With r2SCAN+rVV10, we obtain for ordered Rb0.5K0.5SbS2 [C2, No. 5] a quadrupole coupling size (K) of 1.93 MHz and a highest NQR line (K) of 1.01 MHz.